DFT results

We ran r2SCAN meta-GGA on SrAu2SnGe (space group P4/nmm) and found that its wavelength of the dip in reflectivity is 580 nm and its reflectivity at the dip is 43 %.

When ScZrIn (space group I4mm) is calculated with HSE12, the theoretical E_gap is 0.00 eV.